DFT results

With r2SCAN+rVV10, we obtain for SrMg2As2(0001) (P-3m1) deposited on Cu2ZnGeS4(001) (I-42m) an ideal work of separation of 0.98 J/m^2, a d_min (film–substrate) of 2.32 Å and an interface dipole potential of -0.68 eV.

Calculations on P42/nmc ZrO2(001) on Pca21 HfO2(100) with r2SCAN+rVV10 yield an ideal work of separation of 3.49 J/m^2, a d_min (film–substrate) of 2.13 Å and an interface dipole potential of -0.10 eV.